orthorhombic Sr₂PdPtGe₆ [Amm2, #38] by DFT-PBEsol => unit-cell volume (Z = 2) 404.6 Å³
tetragonal bismuth oxyselenide [I4/mmm, #139] by AM05 => unit-cell volume 183.3 Å³, number of formula units Z 2
TbPtP [F-43m] by BEEF-vdW => unit-cell volume (12 atoms) 258.9 Å³
monoclinic BaY₂WTe₆ [P2₁/m, #11] by DFT-r2SCAN => unit-cell volume 2123 Å³, number of atoms in the cell 60, volume per atom 35.38 Å³
tetragonal La₃Cr₂N₆ [I4/mmm, #139] by DFT-r2SCAN (remark: doubtful) => unit-cell volume 297.4 Å³, number of atoms in the cell 22
cubic AuNi₂Sn [Fm-3m, #225] by DFT-PBEsol => unit-cell volume 228.4 Å³, number of atoms in the cell 16, volume per atom 14.28 Å³
monoclinic Sr₄P₃N [Cm, #8] by PET-OMAD-S (machine-learned potential) => unit-cell volume (Z = 2) 478.6 Å³, volume per atom 29.91 Å³
rhombohedral ZrTiS₄ [R-3m, #166] by DFT-PBEsol => unit-cell volume (hexagonal axes) 308.3 Å³, number of formula units Z 3